First-principles data

The (111) surface of Ru2MnAl [Fm-3m] (ending in Mn over Ru) was studied in DFT-r2SCAN, where its workfunction equals 4.08 eV.

Within DFT-r2SCAN, the (10-10) surface of ScFe6Sn6 [P6/mmm] (ending in 2 Sn over 4 Fe) is found to have a workfunction of 4.62 eV.

The (001) surface of orthorhombic NiTiVS4 [Imma, no. 74] (Ti2S4-terminated, with Ni beneath) was studied in DFT-r2SCAN, where its workfunction equals 5.27 eV.

Within DFT-r2SCAN, the (100) surface of cubic Y6Pt13Ga4 [Im-3m, no. 229] (terminated by 4 Pt, with Y beneath) is found to have a workfunction of 4.17 eV.